Simulation summary

DFT-r2SCAN run on Lu₄Ca₃O₉ in R3, rhombohedral, calculated at 600 K finished: median free path (heat carriers) = 22 nm, median speed (heat carriers) = 2.8 km/s, median lifetime (heat carriers) = 5.4 ps